## S₄Se₂Ta₂W (space group P-6m2)
rev-vdW-DF2 results
cell volume (9 atoms): 182.0 Å³

## Co₂In₃ (space group P-3m1)
DFT (r2SCAN) results
volume of the unit cell (5 atoms): 89.20 Å³

## Al₂NbPt (space group I-4m2)
revPBE results
conventional cell volume: 128.9 Å³
number of formula units Z: 2

## Al₂BGaP₄ (space group Amm2)
PET-OMAD-S (machine-learned potential) results
volume of the conventional unit cell: 287.4 Å³
number of formula units Z: 2

## CoFRb₂Se₂ (space group P-3m1)
r²SCAN+rVV10 results
volume of the conventional unit cell: 260.6 Å³
number of formula units Z: 2

## PbSe2 (space group I4/mcm)
r²SCAN+rVV10 results
unit cell volume: 321.0 Å³
number of formula units Z: 4
volume per atom: 26.75 Å³

## KLiO (space group Cmce)
PET-OMat-S (machine-learned potential) results
volume of the conventional unit cell: 367.4 Å³
number of atoms in the cell: 24

## Se (elemental selenium) (space group Pm-3m)
DFT-PBE results
volume of the unit cell (1 atom): 22.65 Å³

## FeI₄K (space group P4/nbm)
r²SCAN+U results
cell volume (12 atoms): 525.5 Å³
volume per atom: 43.79 Å³

## BaSrIn4O8 (space group P-31m)
hybrid DFT (HSE06) results
unit cell volume: 247.3 Å³
number of formula units Z: 1

## CdRbSb (space group P4/nmm)
DFT (LDA) results
unit-cell volume (Z = 2): 190.1 Å³
volume per atom: 31.69 Å³

## NbMoIr6 (space group P-6m2)
DFT-PBEsol results
conventional cell volume: 115.4 Å³
number of formula units Z: 1